DFT results

hybrid DFT (HSE06) gives PuFeF5 (space group C2/c) a calculated band gap of 3.42 eV.
r²SCAN+U and HSE06 predicts that CrAlGa2O6 (space group R3) has a largest shear thickness coupling k2 of 2.5 %, a largest clamped film e31f of 0.65 C/m² and a largest harvesting figure of 4.0 GPa.
vdW-DF-C09 predicts that the point defect S_Te (site 5 of 7) in Hg3Cd4Te7 (space group C2) (substitution level 1/14) has a calculated gap between filled and empty levels of 0.016 eV.
hybrid DFT (HSE06) predicts that Al on Zn's site in Cu2ZnSnS4 (space group I-4) (remark: further charges may be stable) has a transition level above valence band (+1/0) of 1.29 eV and a transition level below conduction band (+1/0) of 0.02 eV.
r²SCAN + spin-orbit coupling gives Rb2AgInBr6 (space group P21/c) a valence spin splitting of 0.00 meV, a valence spin splitting coefficient α of 0.00 eV Å, a conduction spin splitting of 0.00 meV and a conduction spin splitting coefficient α of 0.00 eV Å.
r²SCAN+rVV10 gives AuKS (space group Cmcm) a formation energy of -0.84 eV/atom.
hybrid DFT (HSE06) gives AlNaTeS (space group C2/c) a calculated band gap of 2.97 eV.
r²SCAN+rVV10 gives In2Sr3P4 (space group Pnnm) a highest mode slope of 5.8 cm-1/GPa, a highest mode Gruneisen parameter of 0.82, a least Gruneisen parameter of modes from 50 cm-1 of 0.2 and a bulk modulus of 46 GPa.